Calculated properties

LiRuBr4 (I-4); r²SCAN+rVV10 (remark: doubtful: a missing or small moment may come from starting with too little spin, or none; another spin order may be lower); total magnetic moment 1.00 μB/formula unit